DFT results

formula, space group, case, functional, remark, result
forsterite (Mg2SiO4), Pnma, point defect Al_Si, r2SCAN with HSE06 band edges, further charges may be stable, 0–0 transition energy for electron capture starting from charge state 0 4.61 eV; Franck–Condon relaxation energy on electron trapping by the 0 charge state 1.40 eV; mean phonon energy ħω for electron capture at q = 0 69 meV; Huang–Rhys factor (lower bound) for electron capture in the 0 charge state 20.2; configuration-coordinate crossing-point barrier for electron capture by the 0 charge state 1.84 eV; PL band maximum ħω_max for radiative capture of a CBM electron in charge state 0 3.21 eV
Ca2ScSbO6, P21/c, Li on Ca's site, r2SCAN with HSE06 band edges, further charges may be stable, 0–0 transition energy for electron capture starting from charge state 0 4.64 eV; Franck–Condon relaxation energy on electron trapping by the 0 charge state 1.17 eV; mean phonon energy ħω for electron capture at q = 0 56 meV; Huang–Rhys factor (lower bound) for electron capture in the 0 charge state 20.9; configuration-coordinate crossing-point barrier for electron capture by the 0 charge state 2.57 eV; PL band maximum ħω_max for radiative capture of a CBM electron in charge state 0 3.47 eV
CsHoCdTe3, Cmcm, point defect V_Ho, r2SCAN+rVV10 with HSE06 band edges, further charges may be stable, 0–0 transition energy for electron capture starting from charge state -2 1.07 eV; Franck–Condon relaxation energy on electron trapping by the -2 charge state 0.31 eV; mean phonon energy ħω for electron capture at q = -2 13 meV; Huang–Rhys factor (lower bound) for electron capture in the -2 charge state 24.5; configuration-coordinate crossing-point barrier for electron capture by the -2 charge state 0.45 eV; PL band maximum ħω_max for radiative capture of a CBM electron in charge state -2 0.75 eV
Ba4Ga2O7, P2_1/c, "point defect V_Ga, site 4e at 0.07 0.07 0.2", r2SCAN with HSE06 band edges, -, "E_ZPL (hole capture, initial charge -2) 2.59 eV; classical hole capture barrier from the configuration coordinate diagram (initial charge -2) 0.02 eV"
ordered Ga0.5Al0.5N, P3m1, point defect N_i, r2SCAN with HSE06 band edges, -, 0–0 transition energy for electron capture starting from charge state 0 1.59 eV; Franck–Condon relaxation energy on electron trapping by the 0 charge state 0.82 eV; mean phonon energy ħω for electron capture at q = 0 93 meV; Huang–Rhys factor (lower bound) for electron capture in the 0 charge state 8.8; configuration-coordinate crossing-point barrier for electron capture by the 0 charge state 0.18 eV; PL band maximum ħω_max for radiative capture of a CBM electron in charge state 0 0.77 eV
LiSi2N3, Cmc2_1, "point defect V_N, site 4a at 0 0.23 0.57", r2SCAN with HSE06 band edges, further charges may be stable, "E_ZPL (hole capture, initial charge 0) 3.92 eV; E_rel (h⁺ capture at q = 0) 1.08 eV; mean phonon energy ħω for hole capture at q = 0 69 meV; Huang–Rhys factor (lower bound) for hole capture in the 0 charge state 15.7; classical hole capture barrier from the configuration coordinate diagram (initial charge 0) 1.85 eV; PL band maximum ħω_max for radiative capture of a VBM hole in charge state 0 2.83 eV"
Sr2DyNbO6, P2_1/c, Nb-site vanadium, r2SCAN with HSE06 band edges, further charges may be stable, "E_ZPL (hole capture, initial charge -1) 3.18 eV; E_rel (h⁺ capture at q = -1) 0.82 eV; mean phonon energy ħω for hole capture at q = -1 77 meV; Huang–Rhys factor (lower bound) for hole capture in the -1 charge state 10.7; classical hole capture barrier from the configuration coordinate diagram (initial charge -1) 1.69 eV; PL band maximum ħω_max for radiative capture of a VBM hole in charge state -1 2.36 eV"